Computed values

We ran r²SCAN+rVV10 on Sn2Nb2O7 (001) (P21) and found that its E_vac − E_VBM is 5.5 eV.
When the (001) face of ferrobustamite (Ca5FeSi6O18) (Si-terminated, with 2 O beneath, from the bulk band edges) is calculated with hybrid DFT (HSE06), the E_vac − E_VBM is 5.9 eV.
We ran DFT (r2SCAN) on Ti3Sn7O20 (010) (Cmmm) and found that its E_vac − E_VBM is 7.6 eV.
When Ba4Hf3O10 (100) (I4/mmm) (Ba4Hf3O10-terminated, with Ba4Hf3O10 beneath, from the bulk band edges) is calculated with DFT (r2SCAN), the E_vac − E_VBM is 4.7 eV.
We ran hybrid DFT (HSE06) on ordered Cd0.25Zn0.75Te (110) (P-43m) (Te-terminated, with 2 Zn beneath, from the bulk band edges) and found that its E_vac − E_VBM is 5.7 eV.
We ran hybrid DFT (HSE06) on K2MoO4 (001) (C2/m) (O-terminated, with O and K beneath, from the bulk band edges) and found that its E_vac − E_VBM is 7.7 eV.
We ran hybrid DFT (HSE06) on langasite-type Ba3Zn3(TeO6)(PO4)2 (10-10) (O-terminated, with Ba beneath, from the bulk band edges) and found that its E_vac − E_VBM is 6.6 eV.
When Ca2VO4 (010) (Pbam) (13.7 Å thick) is calculated with HSEsol, the E_vac − E_VBM is 4.2 eV.
When LaMoO4 (110) (C2/c) (La-terminated, with O beneath, from the bulk band edges) is calculated with hybrid DFT (HSE06), the E_vac − E_VBM is 3.1 eV.
When MgFe(CO3)2 (1-11) (P-1) (terminated by 2 O, with MgFeC2O2 beneath, from the bulk band edges) is calculated with r²SCAN+U, the E_vac − E_VBM is 5.9 eV.
We ran DFT (LDA) on the (11-20) surface of KTe (P63/mmc) (5.6 Å film) and found that its E_vac − E_VBM is 3.4 eV.
When Al(OH)2Br·2H2O (110) (C2/c) (H-terminated, with Br beneath, from the bulk band edges) is calculated with hybrid DFT (HSE06), the E_vac − E_VBM is 8.4 eV.
We ran DFT (r2SCAN) on KLiSiAs2 (001) (Fddd) and found that its E_vac − E_VBM is 2.2 eV.
When BaYAgSe3 (011) (Cmcm) (Ag-terminated, with Se beneath, from the bulk band edges) is calculated with r²SCAN+rVV10, the E_vac − E_VBM is 5.4 eV.
We ran r²SCAN+U on delafossite CuFeO2 (11-20) (R-3m) (CuFeO2-terminated, with CuFeO2 beneath, from the bulk band edges) and found that its E_vac − E_VBM is 4.8 eV.
We ran DFT (r2SCAN) on the (0001) surface of WSiP3 (P-3m1) and found that its E_vac − E_VBM is 5.2 eV.
When a neutral sulfur-site vacancy (site 2 of 5) in a sheet of ordered Sn0.8Ge0.2SSe (supercell of 30 atoms) is calculated with HSEsol (remark: doubtful), the E_vac − E_VBM is 6.6 eV.
When the (010) surface of YNbO2(SeO3)2 (Cmce) (ending in half a plane of O over O, from the bulk band edges) is calculated with hybrid DFT (HSE06), the E_vac − E_VBM is 7.8 eV.
We ran r²SCAN+rVV10 on ordered Hg0.5Cd0.5Te (11-20) (P3m1) (HgCdTe2-terminated, with HgCdTe2 beneath, from the bulk band edges) and found that its E_vac − E_VBM is 5.2 eV.
We ran r²SCAN+rVV10 on As2S3O12 (001) (P21/c) (O-terminated, with 2 O beneath, from the bulk band edges) and found that its E_vac − E_VBM is 9.0 eV.
When olivine FePO4 (110) (terminated by a half layer of O, with Fe, a half layer of O and P beneath, from the bulk band edges) is calculated with hybrid DFT (HSE06), the E_vac − E_VBM is 9.4 eV.
We ran r²SCAN+rVV10 on the (110) surface of MgSO4 (C2/m) and found that its E_vac − E_VBM is 7.1 eV.
We ran hybrid DFT (HSE06) on Al2GeSe (101) (I-42d) (terminated by a half layer of Al, with Ge beneath, from the bulk band edges) and found that its E_vac − E_VBM is 5.3 eV.
We ran r²SCAN+D3(BJ) on MgZn2Se3 (100) (I-4m2) (4.0 Å thick) and found that its E_vac − E_VBM is 6.2 eV.